Computed values

rhombohedral mercury magnesium selenide (Hg3Mg2Se5) (space group R3m) was studied in GGA-PBEsol, where its cell volume V (hexagonal axes) equals 833.4 Å³, its number of formula units Z equals 3 and its volume per atom equals 27.78 Å³.

hexagonal europium indium arsenide (EuIn2As2) (space group P6_3/mmc) was studied in B3LYP, where its cell volume V equals 295.8 Å³, its number of formula units Z equals 2 and its volume per atom equals 29.58 Å³.

tetragonal intermetallic Ni2RhAl (space group P4/mmm) was studied in r2SCAN-L, where its cell volume V equals 48.64 Å³, its number of atoms in the cell equals 4 and its volume per atom equals 12.16 Å³.

Within PET-OMAD-S (machine-learned potential), KNa3Mg4Sb4 (space group I4mm) is found to have a cell volume V of 674.1 Å³ and a number of atoms in the cell of 24.

Within vdW-DF-cx, tetragonal intermetallic Co4Ni2AlIn5 (space group I4/mmm) is found to have a cell volume V of 348.4 Å³ and a number of atoms in the cell of 24.

hexagonal nickel molybdenum oxide (Ni2Mo3O8) (space group P6_3mc) was studied in HSE, where its cell volume V equals 281.1 Å³ and its number of atoms in the cell equals 26.

orthorhombic intermetallic ScPtGa (space group Pnma) was studied in r2SCAN+rVV10, where its cell volume V (12 atoms) equals 204.7 Å³.

Within LDA, hexagonal intermetallic Hf4InAl (space group P-6m2) is found to have a cell volume V of 117.5 Å³ and a number of formula units Z of 1.

trigonal scandium indium aluminum nitride (Sc3InAl2N6) (space group P-3m1) was studied in PET-OMAD-S (machine-learned potential), where its cell volume V (12 atoms) equals 125.2 Å³.

Within r2SCAN+rVV10, monoclinic tin molybdenum telluride (SnMoTe4) (space group P2/m) is found to have a cell volume V of 174.1 Å³ and a number of formula units Z of 1.

Within r²SCAN, ZrTiZnN (space group Cmcm) is found to have a cell volume V (16 atoms) of 229.6 Å³ and a volume per atom of 14.35 Å³.

Within rev-vdW-DF2, trigonal HfS2Se2Ti (space group P3m1) is found to have a cell volume V of 132.6 Å³ and a number of formula units Z of 1.

orthorhombic intermetallic LiZnAl (space group Imma) was studied in r²SCAN, where its cell volume V (12 atoms) equals 197.8 Å³.

orthorhombic lanthanum bismuth iron oxide (LaBiFe2O6) (space group Pmn2_1) was studied in MACE-MPA-0 (machine-learned potential), where its cell volume V equals 251.4 Å³, its number of atoms in the cell equals 20 and its volume per atom equals 12.57 Å³.

Within r²SCAN, cubic copper platinum antimonide (CuPtSb) (space group F-43m) is found to have a cell volume V of 226.3 Å³ and a number of atoms in the cell of 12.

Within HSE, rhombohedral Ba15O48SrTi12Zr4 (space group R3m) is found to have a cell volume V (hexagonal axes) of 3202 Å³ and a number of formula units Z of 3.